First-principles data

When SrBi2Al2O7 in R32 (at 300 K) is calculated with DFT-r2SCAN, the frequency below which heat is carried (50%) is 49 cm-1.
We ran DFT-r2SCAN on Sc2MnFe5B2 in P4/mbm and found that its nearest neighbours (Fe–B) is 2.15 Å, its nearest neighbours (Mn–Fe) is 2.53 Å and its nearest neighbours (Sc–B) is 2.55 Å.
We ran PBEsol+D3(BJ) on CsSnF2Br in Cm (-0.75% uniaxial strain along [010]) and found that its energy relative to the unstrained cell is 0.088 meV/atom and its uniaxial stress, positive in tension is -0.221 GPa.
We ran DFT-r2SCAN on Rb2TiSi3O9 in P63/m (at 300 K) and found that its cubic forces at classical thermal displacements percent of harmonic is 14, its four phonon percent of heat carrying phonons scattering is 15 and its tunnelling percent of conductivity is 22.
We ran r2SCAN+rVV10 with HSE06 band edges on a film of rhombohedral LiRhO2(0001) on cubic Si(110) and found that its valence offset (film less substrate) is -1.72 eV and its conduction offset (film less substrate) is 0.549 eV.
When Li2UBr6 in P-31c is calculated with r2SCAN+rVV10 and PBEsol+U, the strongest infrared line is 176 cm-1, the strongest infrared line's intensity is 901 km/mol, the total infrared intensity is 1710 km/mol and the highest polar longitudinal frequency is 277 cm-1.
We ran DFT-r2SCAN on Hf2V2Rh in I4/mmm and found that its plasma frequency is 1.96 eV, its rms Fermi velocity is 1.74 ×10⁵ m/s, its resistivity times mean free path is 26.2 ×10⁻¹⁶ Ω m², its lowest plasma frequency is 1.64 eV, its highest plasma frequency is 2.09 eV and its resistivity times mean free path along best axis is 23.7 ×10⁻¹⁶ Ω m².
When the point defect V_{Ga} in ZnGa3ON3 in P1 (site 1a at 0.5 0.0 0.51, in equilibrium with the phases into which the crystal would decompose) is calculated with r2SCAN with HSE06 band edges (remark: further charges may be stable), the formation energy with Fermi level at valence band top (charge +3) is 3.19 eV, the formation energy with Fermi level at valence band top (charge +2) is 4.18 eV, the formation energy with Fermi level at valence band top (charge +1) is 4.86 eV, the formation energy with Fermi level at valence band top (charge 0) is 6.09 eV, the formation energy with Fermi level at valence band top (charge -1) is 7.53 eV and the formation energy with Fermi level at valence band top (charge -2) is 9.61 eV.